| compound | space group | case | theory | remark | result |
|---|---|---|---|---|---|
| Na2ZnSnO4 | P2/m | - | r2SCAN+rVV10 | - | magnetization M 0.00 μB/atom |
| olivine-type Mg2SiS4 | - | Si-site vacancy, in the growth environment that most promotes this defect | r2SCAN with HSE06 band edges | further charges may be stable | formation energy E_f of the defect with charge -3 for a Fermi level at the top of the valence band 9.94 eV; formation energy E_f of the defect with charge -4 for a Fermi level at the top of the valence band 13.07 eV |
| C7H4Cl5FOTi | P21/c | - | r2SCAN+rVV10 | - | energy above the hull (EAH) 193 meV/atom; atomisation energy per atom 4.88 eV atom⁻¹; crystallographic density Dx 2.01 g/cm³ |
| Ga8SbAs7 | C2 | - | DFT-r2SCAN | - | E_form -0.41 eV atom⁻¹ |
| Cs3Rb(TeO3)2 | P-3m1 | - | r2SCAN+rVV10 | - | energy above the hull (EAH) 0.0 meV/atom; atomisation energy per atom 3.78 eV atom⁻¹; crystallographic density Dx 4.66 g/cm³; E_form (SOC) -1.664 eV atom⁻¹ |
| MnSe2 | R-3m | - | DFT-HSE06 | - | computed single-spin-channel band gap 1.48 eV |
| RbUP2O8 | P-3m1 | - | r2SCAN+U | - | energy above the hull (EAH) 11 meV/atom; crystallographic density Dx 3.99 g/cm³ |
| AuNi6Cr | P4/mmm | - | r2SCAN with spin–orbit coupling | - | μ_orb of Au (spins ∥ c) 0.035 μ_B; orbital magnetic moment of gold with spins along the a axis 0.024 μ_B |
| CuScOS | R-3m | - | MACE-MPA-0+D3(BJ) (machine-learned potential) | without LO-TO splitting | maximum zone-center phonon frequency (no LO-TO splitting) 444 cm⁻¹ |
| SnAlAgSe4 | I-4 | - | SCAN | doubtful | reciprocal of the direction-averaged inverse hole effective mass 0.387 m0 |
| VInMg2N4 | Pmn21 | - | DFT-r2SCAN | - | average Bader volume per Mg atom 5.3 Å3; average Bader volume per In atom 15.0 Å3; average Bader volume per V atom 7.8 Å3; average Bader volume per N atom 17.3 Å3 |
| L12 TiIr3 | Pm-3m | - | DFT-r2SCAN | - | λe-ph 0.43; relative contribution of the three lowest phonon branches to λ 26 %; superconducting transition temperature 0.55 K; Tc (anisotropic) 0.79 K; McMillan Tc 0.63 K; Allen-Dynes superconducting critical temperature 0.64 K |
| Au5Al3 | P4/mmm | - | DFT-r2SCAN | - | real part ε1 of the complex permittivity for 633 nm light -8.2; imaginary part of the relative permittivity at 633 nm 20 |
| CaFe2O4-type Dy2BaS4 | - | - | r2SCAN+rVV10 | - | rms vibrational amplitude of Ba in the a direction at 298 K 0.093 Å; rms vibrational amplitude of Ba in the b direction at 298 K 0.085 Å; 298 K rms displacement ⟨u_c²⟩^(1/2) of barium atoms 0.095 Å; rms vibrational amplitude of Dy in the a direction at 298 K 0.089 Å; rms vibrational amplitude of Dy in the b direction at 298 K 0.079 Å; 298 K rms displacement ⟨u_c²⟩^(1/2) of dysprosium atoms 0.084 Å |
| Ti3ZrC2 | P-3m1 | neutral Zr-site vacancy, 36-atom supercell, elemental reference states | TM | doubtful: it includes the strain energy of another functional's geometry | defect formation enthalpy ΔHf 5.27 eV |
| film of rhombohedral InF3(01-12) on orthorhombic ZnAs(010) | - | - | r2SCAN+rVV10 | - | ideal work of separation (W_sep) 0.634 J/m2; minimum interfacial distance 1.95 Å; interface dipole potential step ΔV 0.279 eV |